{"compound": "CsHO", "space_group": "Cmc21", "system": "+3% biaxial strain in the (001) plane, other dimensions held", "method": "AK13", "calculated E_gap [eV]": 6.29}
{"compound": "Y₈Ag₂Ga", "space_group": "C2/m", "method": "DFT (PBEsol)", "calculated E_gap [eV]": 0.00}
{"compound": "Pd2Al", "system": "(001) film, about 15 Å thick, with Au for the outermost Pd", "method": "vdW-DF3-opt1", "calculated E_gap [eV]": 0.00}
{"compound": "Cd3SbO4(BO3)", "space_group": "Pna21", "method": "DD-r2SCANH with spin-orbit coupling", "calculated E_gap [eV]": 3.78}
{"compound": "C17H16AgClN2", "space_group": "P-1", "method": "HSE06 hybrid DFT", "calculated E_gap [eV]": 4.52}
{"compound": "cinnabar (HgS)", "space_group": "P3221", "system": "-0.8% biaxial strain in the (11-20) plane", "method": "SCAN0", "calculated E_gap [eV]": 3.11, "measured": "unstrained HgS (α (cinnabar, hexagonal), P3121): band gap 2.0 eV"}
{"compound": "Na3NdBi2S6", "space_group": "C2/m", "method": "HSE06 hybrid DFT", "remark": "4f levels left out", "calculated E_gap [eV]": 2.89}
{"compound": "Bi2FeCrO6", "space_group": "R3", "method": "HSE06 hybrid DFT", "calculated E_gap [eV]": 2.70, "measured": "Bi2FeCrO6 (phase not stated): band gap 1.5 eV (solar cell absorber, gap depends on Fe/Cr ordering)"}
{"compound": "Yb₃Pt₃TlPb₂", "space_group": "Amm2", "method": "r2SCAN meta-GGA", "calculated E_gap [eV]": 0.00}
{"compound": "TaCr2B4", "space_group": "Immm", "method": "r2SCAN meta-GGA", "calculated E_gap [eV]": 0.00}
{"compound": "ZnSn₂O₅", "space_group": "Cmcm", "method": "HSE06 hybrid DFT", "calculated E_gap [eV]": 2.74}
{"compound": "Tl₂Tb₂HfSe₆", "space_group": "C2/m", "method": "HSE06 hybrid DFT", "remark": "4f levels left out", "calculated E_gap [eV]": 1.68}